Computed values

crystal  space group  system  theory  remark  result
I-42d SiO2(001) with a Fm-3m Fe3Si(111) overlayer  -  -  r²SCAN+rVV10  -  closest atomic contact across the interface 1.80 Å; interface dipole barrier -2.85 eV
KNbS2  P63/mmc  F on S's site  HSE06  -  (+/0) level relative to the valence band maximum 0.39 eV; (+/0) level's depth below the conduction band minimum 0.89 eV; (0/-) level relative to the valence band maximum 0.97 eV; (0/-) level's depth below the conduction band minimum 0.32 eV; (-/2-) level relative to the valence band maximum 1.26 eV; (-/2-) level's depth below the conduction band minimum 0.02 eV
ZrMn6Sn6  P6/mmm  -  RPBE  on (0001)  double-layer capacitance (RPBE) 16.3 μF/cm²; DFT-RPBE potential of zero charge (pzc) -0.41 V
tetragonal YOF  -  Zr incorporated on the Y sublattice  r²SCAN with HSE06 band edges  -  PL FWHM (300 K, hole capture, initial charge 0) 0.73 eV